First-principles data

Crystal; Symmetry; Theory; Remark; Result
PdSe2; Pa-3; rev-vdW-DF2; -; "energy relative to competing phases 35 meV atom⁻¹; total DOS at the Fermi energy 0.58 per eV per atom"
HgGaTeSeI; Cm; r2SCAN+rVV10; -; energy relative to competing phases 41 meV atom⁻¹
LaRhSi; P2_13, cubic; DFT-r2SCAN; -; "energy relative to competing phases -34 meV atom⁻¹; total DOS at the Fermi energy 0.31 per eV per atom"
PbPtS; P2_13, cubic; DFT-r2SCAN; -; energy relative to competing phases 54 meV atom⁻¹
YAuO2; R-3m, rhombohedral; DFT-r2SCAN; with spin-orbit coupling; energy relative to competing phases 76 meV atom⁻¹